HfCr6Ge6 (space group Amm2) | r2SCAN | net moment per formula unit: 0.00 μB